Simulation summary

## YIn2N3 (space group Cmc21)
r2SCAN+rVV10 results
volume of the unit cell: 389.3 Å³
number of formula units Z: 4
volume per atom: 16.22 Å³